crystal & space group & system & method & binding energy of a single interstitial Co atom [eV] & ΔV_rel(Co_i) [Å3] & change in total magnetic moment of the cell on adding one Co atom [Bohr magnetons] \\
\hline
Mo2GaC MAX phase & P63/mmc & interstitial Co & revTPSS & -0.87 & 7.4 & 0.00 \\